| Formula | Symmetry | Method | Result |
|---|---|---|---|
| zinc-blende GaN | - | r²SCAN | conventional cell volume 93.59 Å³; number of formula units Z 4 |
| Au | - | GGA-PBE | conventional cell volume (4 atoms) 71.38 Å³; volume per atom 17.85 Å³ |
| rhombohedral HfGeS2 | R-3m | HSE06 | conventional cell volume (hexagonal axes) 266.0 Å³; number of formula units Z 3 |
| monoclinic Cs5HBr4 | C2/m | SevenNet-l3i5 (machine-learned potential) | conventional cell volume 953.8 Å³; number of atoms in the cell 20 |
| triclinic Mg8ZnN6 | P-1 | r²SCAN | conventional cell volume 186.9 Å³; number of atoms in the cell 15; volume per atom 12.46 Å³ |
| K2CuCl3 | I4/mmm | HSE06 | conventional cell volume 332.0 Å³; number of formula units Z 2 |
| hexagonal Ti6NiBi2 | P-62m | r²SCAN | conventional cell volume (Z = 1) 164.5 Å³; volume per atom 18.28 Å³ |
| Zr6Co23 | Fm-3m | r²SCAN | conventional cell volume 1514 Å³; number of atoms in the cell 116 |
| Mg5PbSSe5 | R3 | LDA | conventional cell volume (hexagonal axes) 956.1 Å³; number of atoms in the cell 36 |
| trigonal InAl5N6 | P31m | PET-OMAD-S (machine-learned potential) | conventional cell volume 134.3 Å³; number of formula units Z 1; volume per atom 11.19 Å³ |
| cubic LiTl2BiF6 | Fm-3m | r²SCAN | conventional cell volume 646.8 Å³; number of formula units Z 4 |
| rhombohedral GaAlSb2 | R3m | r2SCAN+rVV10 | conventional cell volume (hexagonal axes) 346.3 Å³; number of formula units Z 3; volume per atom 28.86 Å³ |
| triclinic LiGeSeS | P1 | r2SCAN+D4 | conventional cell volume (24 atoms) 534.0 Å³; volume per atom 22.25 Å³ |
| orthorhombic MnPd5 | Cmmm | r²SCAN | conventional cell volume (Z = 2) 178.5 Å³ |
| trigonal Cu2Au7 | P-31m | r²SCAN | conventional cell volume (9 atoms) 147.4 Å³; volume per atom 16.38 Å³ |
| orthorhombic ReCoP | Pnma | SevenNet-l3i5 (machine-learned potential) | conventional cell volume 143.5 Å³; number of formula units Z 4 |